Computed values

| Crystal | Space group | Functional | Remark | Magnetic moment [μB/formula unit] |
|---|---|---|---|---|
| CoCrO3 | R-3 | revPBE0 | other calculations of this phase find no net moment | 3.0 |
| orthorhombic stannous fluoride | - | r²SCAN+rVV10 | - | 0.00 |